Calculated properties

r2SCAN+rVV10 run on KLiInI3 (P21/m) finished: formation energy per atom = -1.1 eV atom⁻¹
r2SCAN+U run on cubic Cl1 Cu6 Gd1 O8 (No. 225) finished: formation energy per atom = -1.2 eV atom⁻¹